Simulation summary

N12 gives P incorporated on the Te sublattice (PTe) in Bi1 Ge1 Te3 (P-31m, #162) (substitution level 1/18) (remark: doubtful: it includes the strain energy of another functional's geometry) a substitution energy of 1.19 eV.

DFT (r2SCAN) gives a neutral O monovacancy (VO) in double perovskite Ba2MgMoO6 (O-rich chemical potentials) a unrelaxed formation energy of 6.32 eV.